[r2SCAN meta-GGA] Tb4Ni10Ga21 (C2/m): cell volume = 1058 Å³, number of formula units Z = 2, volume per atom = 15.11 Å³
[r2SCAN meta-GGA] PdPt2Rh (No. 123): cell volume (Z = 1) = 59.40 Å³
[GFN1-xTB (tight binding)] Zr2SSe3 (P-3m1) (remark: doubtful: it relaxed to a cell whose proportions differ from the given one's by over 8%): cell volume = 277.5 Å³, number of atoms in the cell = 12, volume per atom = 23.12 Å³
[DFT (PBEsol)] ordered MnAl1.5Ga1.5 (No. 10): cell volume V (8 atoms) = 109.6 Å³